DFT results

Q: What does GGA-PBEsol give for Ga2Al2PSb3 [C2, monoclinic] (on the lattice of Ga2Al2AsSb3)?
A: The compression modulus is 52 GPa.

Task: estimate the r²SCAN result for VNi2Pd [I4/mmm, tetragonal].
Answer: per-atom electron population of the occupied V(3d) states 3.9, centre of gravity of the occupied V 3d states with respect to the Fermi energy -2.31 eV, per-atom electron population of the occupied Ni(3d) states 8.8, centre of gravity of the occupied Ni 3d states with respect to the Fermi energy -1.91 eV, per-atom electron population of the occupied Pd(4d) states 9.2 and centre of gravity of the occupied Pd 4d states with respect to the Fermi energy -4.06 eV

Q: What does BLYP+D3 give for Rb2K2OBr2 [I4/mmm, tetragonal]?
A: The minimum optical phonon frequency ω_min at the Γ point (imaginary modes negative) is 46.20 cm^-1.

Q: What does r²SCAN give for EuCu2SiS4 [I-42m]?
A: The n-type DOS effective mass is 0.32 m_0, the effective density of states in the conduction band at room temperature is 4.6e+18 per cm³, the gap to the next-higher conduction band in the same spin channel is 1.11 eV, the separation between the spin-up and spin-down conduction band minima is 0.15 eV, the valence-band separation Ev1 − Ev2 within the VBM spin channel is 0.00 eV and the E_VBM − E_VBM(opposite spin) is 0.72 eV.